Compound; Symmetry; Method; Length of lattice vector a [Å]; Unit-cell parameter c [Å]; Crystallographic density D_x [g/cm3]; Mean nearest-neighbor separation [Å]
BiSeO; I4/mmm; DFT-r2SCAN; 3.994; 15.54; 8.144; 2.353